Calculated properties

AgPb₂BS₄ in #38 / r2SCAN+rVV10 / density: 6.11 g/cm³ / energy above competing phases: 103 meV/atom / cohesive energy: 3.93 eV/atom
Hf₃Mo₂ReGe₃ in #38 / DFT-PBEsol / density: 12.63 g/cm³ / states at Fermi level: 0.95 per eV per atom
YPd₂Be₃ in #191 / DFT-r2SCAN / density: 6.39 g/cm³ / energy above competing phases: 67 meV/atom / states at Fermi level: 0.49 per eV per atom
Mn9O10 in P2 / r2SCAN+U / density: 4.25 g/cm³ / energy above competing phases: 142 meV/atom
TlCu3S2 in C2/m / DFT-r2SCAN / density: 7.07 g/cm³ / energy above competing phases: 2 meV/atom / cohesive energy: 3.57 eV/atom
K₃Sr₂IrO₆ in #12 / DFT-r2SCAN / density: 4.99 g/cm³ / energy above competing phases: 35 meV/atom / cohesive energy: 4.41 eV/atom
NaBaSrPt in P3m1 / DFT-r2SCAN / density: 4.26 g/cm³ / cohesive energy: 3.14 eV/atom / states at Fermi level: 0.61 per eV per atom
RbK₂Au₃Sb₂ in #166 / r2SCAN+rVV10 / density: 6.88 g/cm³ / cohesive energy: 2.98 eV/atom
Li₂PbMoO₆ in #146 / r2SCAN+rVV10 / density: 6.37 g/cm³ / energy above competing phases: 82 meV/atom / cohesive energy: 4.80 eV/atom
tetragonal Mn₂FeGa / DFT-r2SCAN / density: 7.59 g/cm³ / cohesive energy: 3.62 eV/atom / states at Fermi level: 0.32 per eV per atom
KBaSb in #194 / r2SCAN+rVV10 / density: 4.32 g/cm³ / energy above competing phases: -64 meV/atom / cohesive energy: 3.01 eV/atom
magnesium fluoride (MgF₂) in #87 / r2SCAN+rVV10 / density: 2.60 g/cm³ / energy above competing phases: 79 meV/atom / cohesive energy: 4.99 eV/atom [experimental value: MgF2 (P42/mnm): cohesive energy = 4.91 eV per atom (heats of formation); MgF2 (tetragonal, P42/mnm): density = 3.13 g/cm³]
BaPb₂Cl₆ in #189 / vdW-DF-cx / density: 5.39 g/cm³
wurtzite lanthanum nitride / DFT-PBE / density: 5.74 g/cm³ / cohesive energy: 6.04 eV/atom [experimental value: LaN (Fm-3m): cohesive energy = 1205 kJ/mol (heats of formation); LaN (cubic, Fm-3m): density = 6.73 g/cm³ (298 K)]
PdTeS in #156 / r2SCAN+rVV10 / density: 7.23 g/cm³ / cohesive energy: 3.63 eV/atom / states at Fermi level: 0.382 per eV per atom
ThTe₂Se in #59, spin polarization neglected / DFT-r2SCAN / density: 6.77 g/cm³ / cohesive energy: 4.60 eV/atom
MnNiGe in #129 / DFT-PBE / density: 7.82 g/cm³ / energy above competing phases: 28 meV/atom / cohesive energy: 4.34 eV/atom / states at Fermi level: 0.29 per eV per atom
BiAsO₃ in #76 / DFT-PBEsol / density: 7.70 g/cm³
lanthanum yttrium oxide (LaYO₃) in #8 / DFT-r2SCAN / density: 5.96 g/cm³ / energy above competing phases: 30 meV/atom / cohesive energy: 7.06 eV/atom
barium manganate(V) (Ba₃Mn₂O₈) in #166 / r2SCAN+U / density: 5.33 g/cm³ / energy above competing phases: 1 meV/atom [experimental value: density = 5.25 g/cm³]
TaWB₄ in #186 / DFT-r2SCAN / density: 12.00 g/cm³ / cohesive energy: 7.31 eV/atom / states at Fermi level: 0.24 per eV per atom
CsHfF₅ in #83 / DFT-r2SCAN / density: 4.45 g/cm³ / energy above competing phases: 66 meV/atom / cohesive energy: 5.44 eV/atom
Y(CN₂)I in #11 / r2SCAN+rVV10 / density: 4.03 g/cm³ / energy above competing phases: 55 meV/atom / cohesive energy: 5.71 eV/atom
iridium monoboride (IrB) in #194 / DFT-r2SCAN / density: 16.19 g/cm³ / energy above competing phases: 36 meV/atom / cohesive energy: 6.88 eV/atom / states at Fermi level: 0.14 per eV per atom